compound; symmetry; experiment; functional; remark; result
PaI3Cl; C2/m; -; HSE06; -; calculated smallest direct gap 2.89 eV
rhombohedral CdMgPo2; R3m, No. 160; -; HSE06; -; "calculated smallest direct gap 0.88 eV; calculated band gap including spin-orbit coupling 0.05 eV; calculated direct band gap with SOC 0.05 eV"
Ba2TbTaO6; Fm-3m; -; r2SCAN; 4f levels left out; "calculated smallest direct gap 3.99 eV; calculated band gap including spin-orbit coupling 3.88 eV; calculated direct band gap with SOC 3.88 eV"
triclinic Ca3Be2(HPO4)2(PO4)2·4H2O; P-1, No. 2; -; HSE06; -; "calculated smallest direct gap 7.34 eV; calculated band gap including spin-orbit coupling 7.31 eV"
Al2Te2Se; Imm2; -; HSE06; -; "calculated smallest direct gap 2.70 eV; calculated band gap including spin-orbit coupling 2.58 eV; calculated direct band gap with SOC 2.70 eV"
triclinic C18H28CoN6O12; P-1, No. 2; -; HSE06; -; calculated smallest direct gap 3.86 eV
antifluorite Rb2Te; Fm-3m, No. 225; Rb2Te (phase not stated): band gap = 3.3 eV; HSE06; -; "calculated smallest direct gap 2.85 eV; calculated band gap including spin-orbit coupling 2.46 eV"
monoclinic Br2Ca2ClFILi; P21/m, No. 11; -; HSE06; -; calculated smallest direct gap 4.49 eV